- CdIn2SiAs4 (I-42m): vdW-DF3-opt2 cell volume 425.7 Å³, number of atoms in the cell 16